Simulation summary

- rhombohedral Ir2Sr3O9 (R-3c, #167): HSE06 calculated band gap 2.24 eV
- monoclinic Sc3AsTe2 (C2/m, #12): HSE06 calculated band gap 0.00 eV
- monoclinic U2MnK2Te6 (C2/m, #12): HSE06 calculated band gap 1.51 eV
- rhombohedral IrAgK2Br6 (R-3, #148): r2SCAN+rVV10 calculated band gap 1.22 eV
- monoclinic La4B6O15 (C2/c, #15): HSE06 calculated band gap 6.53 eV
- rhombohedral Ti2PS2 (R-3m, #166), 2D slab, layer count 3: HSE06+D3(BJ) calculated band gap 0.00 eV
- tetragonal Zr2GeSiSe2 (P-4m2, #115): PBEsol calculated band gap 0.00 eV
- monoclinic TbNdTl2S4 (P2/m, #10): HSE06 (remark: 4f levels left out) calculated band gap 2.11 eV
- Sn7Si (R3m), +1.5% biaxial strain in the (11-20) plane, other dimensions held: HSEsol calculated band gap 0.00 eV
- alpha-bismuth oxide: HSE06 calculated band gap 3.26 eV; vs measured: band gap = 2.8 eV (approximate)
- tetragonal AlRb2H5 (P4/mmm, #123): HSE12 calculated band gap 3.54 eV
- orthorhombic LiScBaSSe2 (Cmcm, #63), biaxially strained by +2% in the (100) plane: HISS calculated band gap 2.55 eV
- cubic Os3ScC (Pm-3m, #221): r²SCAN calculated band gap 0.00 eV
- hexagonal SnNb4C2P (P-6m2, #187): HSE06 calculated band gap 0.00 eV
- triclinic Ni4CuCa3Sr3O15 (P1, #1): HSE06 calculated band gap 2.24 eV
- YxIn1−xTaO4 (x = 0.75) (P2/c, #13), randomly substituted solid solution: HSE06 calculated band gap 5.56 eV
- rhombohedral SnTh2NiF4 (R3m, #160): HSE06 calculated band gap 0.63 eV
- tetragonal mercury indium sulfide (I-4, #82): HSE06@PBE calculated band gap 1.99 eV; vs measured: HgIn2S4 (spinel, Fd-3m): band gap = 2.0 eV
- triclinic C16H16HgN2O8S2 (P-1, #2): HSE06 calculated band gap 3.71 eV
- monoclinic ordered Al0.5Ga1.5Te5 (Cm, #8): evGW0@r2SCAN calculated band gap 1.49 eV
- monoclinic USc2Tl2Se6 (C2/m, #12): HSE06 calculated band gap 1.74 eV
- trigonal Cd2Sn4S3Te3 (P3m1, #156): HSE06 (remark: doubtful) calculated band gap 0.42 eV
- rhombohedral lithium bismuthate (R-3, #148): HSE06 calculated band gap 2.67 eV; vs measured: LiBiO3 (Pccn): band gap = 1.63 eV
- tetragonal BeBaTe2 (I4/mcm, #140): DD-r2SCANH with spin-orbit coupling calculated band gap 1.34 eV
- cubic NpU3Cs4S12 (Im-3m, #229): HSE06 calculated band gap 1.33 eV
- hexagonal thorium disulfide (P63/mmc, #194): HSE06 calculated band gap 1.65 eV
- rhombohedral ordered In0.75Al0.25As (R3m, #160), +1.6% uniaxial deformation along [11-20]: HSE06 calculated band gap 0.72 eV
- cubic RuFeVGe (F-43m, #216): r²SCAN calculated band gap 0.00 eV
- triclinic C8H12O2 (P-1, #2): HSE06 calculated band gap 6.74 eV
- monoclinic Sn2NbHfS8 (Pm, #6), 2D slab, layer count 2: HSE06+D3(BJ) calculated band gap 0.00 eV
- monoclinic Zn4S2SeTe (Pm, #6), biaxially strained by -0.8% in the (001) plane: GW (G₀W₀@r2SCAN) calculated band gap 1.89 eV
- triclinic Na4TeO5 (P-1, #2): r²SCAN calculated band gap 2.90 eV